PbAl2Si2O8 (C2/c) by r2SCAN shifted to the HSE06 gap with spin–orbit coupling => refractive index in the long-wavelength limit 1.69, clamped-ion dielectric permittivity ε(∞) 2.87, refractive index n (λ = 589 nm) 1.72, optical birefringence (λ → ∞) 0.020, birefringence Δn at 589 nm 0.020, Abbe number 40
Cu₂ZrSe₃ (copper zirconium selenide) (C2/m) by r2SCAN shifted to the HSE06 gap => computed absorption onset relative to the band gap 0.34 eV, photon energy hν at the 10 per micron onset of direct absorption 2.02 eV, absorption coefficient at 589 nm from direct transitions 11 per μm, maximum theoretical PV efficiency for a 0.5-micrometer-thick absorber (direct absorption only) 23.0 %
Zn₃STe₂ (P3m1) by r²SCAN => conduction-band effective mass 0.16 m0
Ga₄Cu₃Cr₃V₉SiC₄ (R3) by r²SCAN => density ρ 6.95 g/cm^3, E_coh 4.95 eV/atom, N(E_F) 0.369 per eV per atom
LuInS₃ (lutetium indium sulfide) (Cmc2₁) by r2SCAN+D3(BJ) => directionally averaged hole effective mass (harmonic mean) 0.597 m0
SrCa₂IrO₆ (strontium calcium iridium oxide) (P2₁/c) by HSE => computed E_gap 2.21 eV
Ba₂PbSc₂S₆ (barium lead scandium sulfide) (C2/c) by HSE => computed E_g^dir 2.78 eV
P4/mbm Hf3Ge2(100) on Pm-3m Cu3Au(110) by r2SCAN+rVV10 => separation work 3.28 J m⁻², smallest cross-interface atomic separation 2.55 Å, work function difference (Hf₃Ge₂ minus Cu₃Au) -1.37 eV
RbLaPuBr6 (P-31c) by r2SCAN+rVV10 => cell volume per atom 39.9 A^3/atom
ZnVF₆ (zinc vanadium fluoride) (P1̄) by r2SCAN+U => C44 45.3 GPa, C55 28.2 GPa, C66 25.7 GPa, C14 -19.3 GPa, C15 3.7 GPa, C16 -5.3 GPa
Sc-Zr-Ag compound Sc₄ZrAg₃ (P4/mmm) by r²SCAN => B_0 76 GPa
Bi₃Ga₅O₁₂ (bismuth gallium oxide) (Ia3̄d), Pb_Bi by DD-RSH-CAM => (1+/1-) charge transition level above the VBM 1.62 eV, (1+/1-) charge transition level below the CBM 3.54 eV
LiLaTh₂N₄ (lithium lanthanum thorium nitride) (Cmcm) by r2SCAN shifted to the HSE06 gap with spin–orbit coupling => refractive index in the long-wavelength limit 2.65, clamped-ion dielectric permittivity ε(∞) 7.03, refractive index n (λ = 589 nm) 2.89, optical birefringence (λ → ∞) 0.179, birefringence Δn at 589 nm 0.314, photon energy hν at the 1 per micron onset of direct absorption 2.12 eV
ZnCdSeS (R3m) by HSE => cell volume per atom 24.3 A^3/atom
Ni₂CoGe (nickel cobalt germanide) (P4/mmm) by r²SCAN => Co quadrupolar coupling magnitude 61.4 MHz, highest NQR transition frequency for Co 12.8 MHz, Ge-site V_zz -0.05 ×10²¹ V/m², η_Q(Ge) 0.43, Ge quadrupolar coupling magnitude 0.224 MHz, highest NQR transition frequency for Ge 0.037 MHz
La₉NaK₁₀H₂O₁₈ (C2/m) by HSE => computed E_gap 4.02 eV